Simulation summary

- KV₄O₁₀ (space group Cmcm): r²SCAN+U spin polarisation of current 100 %
- NaSr2WO6 (space group P21/c): r2SCAN spin polarisation of current -100 %
- CsV2WO8 (space group P-3m1): r²SCAN+U spin polarisation of current 100 %
- KAg₂CuCl₆ (space group P1): r²SCAN+U+rVV10 spin polarisation of current 0.0 %